a learned potential gives LiPt2Al in I4/mmm a MLIP-relaxed energy of the most stable alternative polymorph from a structure search relative to the MLIP-relaxed crystal of 11 meV per atom.